First-principles data

Within optB88-vdW, gamma TiAl is found to have a volume of the unit cell of 32.22 Å³, a number of formula units Z of 1 and a volume per atom of 16.11 Å³.

NaCdSbS3 (space group C2/c, no. 15) was studied in r²SCAN, where its unit cell volume (Z = 8) equals 1135 Å³ and its volume per atom equals 23.65 Å³.

LiYPdSn (space group F-43m, no. 216) was studied in r²SCAN, where its volume of the conventional unit cell equals 302.8 Å³ and its number of formula units Z equals 4.

WC-type ZrS (space group P-6m2, no. 187) was studied in r²SCAN+rVV10, where its cell volume equals 35.52 Å³, its number of formula units Z equals 1 and its volume per atom equals 17.76 Å³.